Simulation summary

Crystal & Functional & Unit cell volume [Å³] & Number of atoms in the cell \\
\hline
body-centered cubic Nb & HSE06 & 35.82 & 2 \\